Task: estimate the r²SCAN result for SrZnAl [P-6m2].
Answer: magnitude of the Zn quadrupole coupling constant 30.6 MHz, highest pure quadrupole resonance frequency of zinc 9.18 MHz, principal component of the electric field gradient at the aluminum site 3.22 ×10²¹ V/m², asymmetry parameter of the electric field gradient at Al 0.00, magnitude of the Al quadrupole coupling constant 11.4 MHz and highest pure quadrupole resonance frequency of aluminum 3.42 MHz

Q: What does r2SCAN+U give for brannerite-type MnV2O6?
A: The magnitude of the V quadrupole coupling constant is 6.47 MHz and the highest pure quadrupole resonance frequency of vanadium is 1.37 MHz.

Task: estimate the r²SCAN result for orthorhombic Cs1 Ga1 H1 O10 P3 [#29].
Answer: magnitude of the Ga quadrupole coupling constant 7.60 MHz, highest pure quadrupole resonance frequency of gallium 4.00 MHz, principal component of the electric field gradient at the hydrogen site 1.40 ×10²¹ V/m², asymmetry parameter of the electric field gradient at H 0.23, magnitude of the H quadrupole coupling constant 0.097 MHz and highest pure quadrupole resonance frequency of hydrogen 0.078 MHz

Task: estimate the r²SCAN result for tetragonal Cr2 La1 Na1 O8 [#119].
Answer: magnitude of the La quadrupole coupling constant 4.41 MHz and highest pure quadrupole resonance frequency of lanthanum 0.945 MHz

Task: estimate the r2SCAN+U result for monoclinic Cr1 Cs2 O12 Pu3 [#12].
Answer: magnitude of the Cr quadrupole coupling constant 8.26 MHz and highest pure quadrupole resonance frequency of chromium 4.18 MHz

Q: What does r²SCAN give for NaLaTc2O8 [I-4]?
A: The magnitude of the La quadrupole coupling constant is 16.3 MHz and the highest pure quadrupole resonance frequency of lanthanum is 3.49 MHz.

Task: estimate the r2SCAN+rVV10 result for TlAgCuBr3 [P21/m].
Answer: magnitude of the Cu quadrupole coupling constant 6.58 MHz and highest pure quadrupole resonance frequency of copper 3.29 MHz

Q: What does r2SCAN+rVV10 give for YbBrCl2 [C2/m]?
A: The magnitude of the Cl quadrupole coupling constant is 9.54 MHz and the highest pure quadrupole resonance frequency of chlorine is 4.78 MHz.

Q: What does r²SCAN give for rhombohedral H1 N1 Sr2 [#166]?
A: The magnitude of the N quadrupole coupling constant is 0.648 MHz, the highest pure quadrupole resonance frequency of nitrogen is 0.486 MHz, the principal component of the electric field gradient at the hydrogen site is 0.026 ×10²¹ V/m², the asymmetry parameter of the electric field gradient at H is 0.00, the magnitude of the H quadrupole coupling constant is 0.0018 MHz and the highest pure quadrupole resonance frequency of hydrogen is 0.0013 MHz.

Q: What does r²SCAN give for orthorhombic Ga2 N1 Nb4 [#55]?
A: The magnitude of the N quadrupole coupling constant is 0.229 MHz and the highest pure quadrupole resonance frequency of nitrogen is 0.185 MHz.

Q: What does r²SCAN give for orthorhombic In2 Sr1 Zn1 [#63]?
A: The magnitude of the Zn quadrupole coupling constant is 5.62 MHz and the highest pure quadrupole resonance frequency of zinc is 1.61 MHz.

Task: estimate the r2SCAN+U result for rhombohedral O3 Sc1 V1 [#148].
Answer: magnitude of the V quadrupole coupling constant 10.4 MHz, highest pure quadrupole resonance frequency of vanadium 2.22 MHz, principal component of the electric field gradient at the oxygen site -3.18 ×10²¹ V/m², asymmetry parameter of the electric field gradient at O 0.32, magnitude of the O quadrupole coupling constant 1.97 MHz and highest pure quadrupole resonance frequency of oxygen 0.578 MHz

Q: What does r²SCAN give for monoclinic Cu1 Mg1 Sr1 [#12]?
A: The magnitude of the Mg quadrupole coupling constant is 5.80 MHz, the highest pure quadrupole resonance frequency of magnesium is 1.59 MHz, the principal component of the electric field gradient at the copper site is 3.94 ×10²¹ V/m², the asymmetry parameter of the electric field gradient at Cu is 0.48, the magnitude of the Cu quadrupole coupling constant is 21.0 MHz and the highest pure quadrupole resonance frequency of copper is 10.9 MHz.

Q: What does r²SCAN give for tetragonal Mn1 Pt6 Sb1 [#123]?
A: The magnitude of the Sb quadrupole coupling constant is 33.9 MHz and the highest pure quadrupole resonance frequency of antimony is 10.2 MHz.

Q: What does r2SCAN+U give for monoclinic As2 Cu1 O7 Zn1 [#14]?
A: The magnitude of the Zn quadrupole coupling constant is 13.2 MHz and the highest pure quadrupole resonance frequency of zinc is 3.89 MHz.

Task: estimate the r²SCAN result for NaHgIn [P-6m2].
Answer: magnitude of the In quadrupole coupling constant 164 MHz and highest pure quadrupole resonance frequency of indium 27.3 MHz

Q: What does r²SCAN give for TbOsB2 [Pnma]?
A: The magnitude of the B quadrupole coupling constant is 0.324 MHz and the highest pure quadrupole resonance frequency of boron is 0.182 MHz.

Task: estimate the r²SCAN result for rhombohedral Cs2 F12 Na1 Sc3 [#166].
Answer: magnitude of the Na quadrupole coupling constant 2.00 MHz, highest pure quadrupole resonance frequency of sodium 1.00 MHz, principal component of the electric field gradient at the scandium site -4.88 ×10²¹ V/m², asymmetry parameter of the electric field gradient at Sc 0.24, magnitude of the Sc quadrupole coupling constant 26.0 MHz and highest pure quadrupole resonance frequency of scandium 5.53 MHz

Task: estimate the r²SCAN result for orthorhombic B2 Hf2 In1 [#65].
Answer: magnitude of the In quadrupole coupling constant 85.6 MHz, highest pure quadrupole resonance frequency of indium 13.9 MHz, principal component of the electric field gradient at the boron site 0.56 ×10²¹ V/m², asymmetry parameter of the electric field gradient at B 0.25, magnitude of the B quadrupole coupling constant 0.554 MHz and highest pure quadrupole resonance frequency of boron 0.280 MHz

Q: What does r2SCAN+rVV10 give for monoclinic Ba1 P1 Sb1 [#11]?
A: The magnitude of the Sb quadrupole coupling constant is 504 MHz, the highest pure quadrupole resonance frequency of antimony is 151 MHz, the principal component of the electric field gradient at the phosphorus site is 11.3 ×10²¹ V/m² and the asymmetry parameter of the electric field gradient at P is 0.24.

Q: What does r2SCAN+rVV10 give for tetragonal Br2 Te1 Tl4 [#122]?
A: The magnitude of the Br quadrupole coupling constant is 11.9 MHz and the highest pure quadrupole resonance frequency of bromine is 6.08 MHz.

Q: What does r2SCAN+rVV10 give for tetragonal Br1 N3 Rb2 [#127]?
A: The magnitude of the Br quadrupole coupling constant is 2.09 MHz and the highest pure quadrupole resonance frequency of bromine is 1.19 MHz.

Q: What does r2SCAN+rVV10 give for tetragonal Ga4 Ge1 Sb2 Se1 [#121]?
A: The magnitude of the Ge quadrupole coupling constant is 6.96 MHz, the highest pure quadrupole resonance frequency of germanium is 1.16 MHz, the principal component of the electric field gradient at the antimony site is 3.30 ×10²¹ V/m², the asymmetry parameter of the electric field gradient at Sb is 0.00, the magnitude of the Sb quadrupole coupling constant is 43.3 MHz and the highest pure quadrupole resonance frequency of antimony is 13.0 MHz.

Q: What does r²SCAN give for tetragonal Ca2 Mg1 N1 P1 [#123]?
A: The magnitude of the N quadrupole coupling constant is 1.76 MHz and the highest pure quadrupole resonance frequency of nitrogen is 1.32 MHz.